First-principles data

Formula, Symmetry, Functional, Remark, Result
PtBi2, P31m, DFT-PBEsol, -, conventional cell volume (9 atoms) 229.9 Å³
HfGeO₄ (hafnium germanate), C2/m, DFT-PBEsol, -, conventional cell volume (Z = 4) 306.9 Å³; volume per atom 12.79 Å³
fcc aluminium, -, AM05, -, conventional cell volume 63.52 Å³; number of atoms in the cell 4
CuVTeSe, Pmm2, MACE-MPA-0 (machine-learned potential), doubtful: it relaxed to a cell whose proportions differ from the given one's by over 8%, conventional cell volume 100.8 Å³; number of atoms in the cell 4
Sn₂GeSi, I4̄2d, SevenNet-0 (machine-learned potential), -, conventional cell volume (16 atoms) 459.3 Å³; volume per atom 28.70 Å³
Zr₆CuAg, Pm3̄, DFT-HSE06, -, conventional cell volume (Z = 1) 166.5 Å³
Mg₄Au₃Ge, R3̄m, DFT-r2SCAN, -, conventional cell volume (hexagonal axes) 424.7 Å³; number of atoms in the cell 24; volume per atom 17.70 Å³
MgCd2HgSe4, I-42m, DFT (LDA), -, conventional cell volume 432.3 Å³; number of formula units Z 2
LaIrAl₂, Cmcm, DFT-PBEsol, -, conventional cell volume (Z = 4) 322.2 Å³
HfNi2Cu3, Cmmm, DFT-PBEsol, -, conventional cell volume 153.5 Å³; number of formula units Z 2
Be2CuScTe4, C2, DFT-r2SCAN, -, conventional cell volume 423.4 Å³; number of atoms in the cell 16
Hf₃ZrGe₄Si₄, C222, DFT-PBEsol, -, conventional cell volume (24 atoms) 397.5 Å³